First-principles data

* CrAlB (space group Cmcm, #63): r²SCAN elastic constant (C11) 386 GPa, elastic constant (C12) 133 GPa, elastic constant (C13) 113 GPa, elastic constant (C22) 294 GPa, elastic constant (C23) 128 GPa, elastic constant (C33) 441 GPa
* La2Bi4O9 (space group C2, #5): r²SCAN elastic constant (C44) 24.8 GPa, elastic constant (C55) 36.4 GPa, elastic constant (C66) 29.3 GPa, elastic constant (C15) -14.0 GPa, elastic constant (C25) -7.4 GPa, elastic constant (C35) -21.0 GPa
* SnTeS4 (space group P2/m, #10): r²SCAN+rVV10 elastic constant (C44) 8.9 GPa, elastic constant (C55) 9.4 GPa, elastic constant (C66) 34.6 GPa, elastic constant (C15) 4.7 GPa, elastic constant (C25) -3.9 GPa, elastic constant (C35) 0.2 GPa
* Ca2C (space group P4/mmm): r²SCAN elastic constant (C11) 67.6 GPa, elastic constant (C12) 6.6 GPa, elastic constant (C13) 11.6 GPa, elastic constant (C33) 63.0 GPa, elastic constant (C44) 14.7 GPa, elastic constant (C66) 13.3 GPa